Formula & Space group & Method & Result & observed \\
\hline
Si3As2Se3 & P-1 & r2SCAN+rVV10 & mass density 3.84 g/cm^3; E_hull (compound itself excluded from the hull) 38 meV atom⁻¹; cohesive energy 3.88 eV per atom & - \\
La2InN & Cmcm & r2SCAN & mass density 6.92 g/cm^3; E_hull (compound itself excluded from the hull) 45 meV atom⁻¹; cohesive energy 4.83 eV per atom; electronic density of states at the Fermi level N(EF) 0.56 per eV per atom & - \\
Ti3Ni5B2 & P4/mbm & r2SCAN & mass density 6.91 g/cm^3; E_hull (compound itself excluded from the hull) 196 meV atom⁻¹; cohesive energy 5.43 eV per atom; electronic density of states at the Fermi level N(EF) 0.86 per eV per atom & - \\
silicon monoarsenide & P-3m1 & r2SCAN+D4 & mass density 3.72 g/cm^3; E_hull (compound itself excluded from the hull) 19 meV atom⁻¹ & SiAs (C2/m): density 3.76 g/cm³ \\
ordered In0.2Al0.8N & P21 & r2SCAN & mass density 4.32 g/cm^3; E_hull (compound itself excluded from the hull) 31 meV atom⁻¹; cohesive energy 5.37 eV per atom & - \\
TiAu4 & I4/m & r2SCAN & mass density 16.32 g/cm^3; E_hull (compound itself excluded from the hull) -11 meV atom⁻¹; cohesive energy 3.95 eV per atom; electronic density of states at the Fermi level N(EF) 0.37 per eV per atom & - \\
Mg3PN & R-3c & r2SCAN & mass density 2.72 g/cm^3; cohesive energy 3.55 eV per atom & - \\
Cs2BaCa2Se4 & C2/m & r2SCAN & mass density 3.730 g/cm^3; nearest-neighbor distance averaged over all atoms 3.071 angstrom; lattice parameter a 18.00 angstrom; b-axis length 4.855 angstrom; c lattice constant 8.592 angstrom; lattice angle β of the conventional cell 108.6 deg & - \\